Computed values

LiLuNiSn (F-43m) / HSE / volume per atom 16.7 A^3/atom